{"formula": "monoclinic Zr₂URb₂Se₆", "sg": "C2/m, monoclinic", "xc": "HSE", "calculated E_gap [eV]": 0.00}
{"formula": "tetragonal TbRbSe₄", "sg": "P4/nbm, tetragonal", "xc": "r²SCAN", "formation energy [eV atom⁻¹]": -1.36}
{"formula": "orthorhombic PdCs₂Br₂F₂", "sg": "Pmm2, orthorhombic", "xc": "r²SCAN+rVV10", "electron effective mass me* along the b direction [m0]": 0.70, "effective mass of electrons along the crystallographic c axis [m0]": 1.9, "electron effective mass along [100] [m0]": 14}
{"formula": "ZnInGaTe4", "sg": "I-4", "xc": "r²SCAN+rVV10 and r²SCAN", "hole Fröhlich parameter αh": 0.433, "E_bind of the hole polaron [meV]": 9.6, "polaron effective mass mp* (holes) [m0]": 0.41, "mean energy of the longitudinal polar phonons [meV]": 22}
{"formula": "hexagonal AlScCO", "sg": "P6₃mc, hexagonal", "xc": "r²SCAN", "mean energy of the longitudinal polar phonons [meV]": 82}
{"formula": "monoclinic CsPO₂S", "sg": "P2₁/c, monoclinic", "xc": "r²SCAN shifted to the HSE06 gap", "n (λ = 589 nm, E at 7° to a)": 1.69, "refractive index along the b axis at 589 nm": 1.71, "principal refractive index at 589 nm (axis nearly normal to the ab plane)": 1.73}
{"formula": "monoclinic As₂S₃O₁₂", "sg": "P2₁/c, monoclinic", "xc": "r²SCAN+rVV10", "B0 [GPa]": 24}
{"formula": "tetragonal ZnNi₉Si₂", "sg": "P4/mmm, tetragonal", "xc": "r²SCAN", "interband contribution to ε2 at 3 eV": 9.8, "interband contribution to ε2 at 5 eV": 7.8}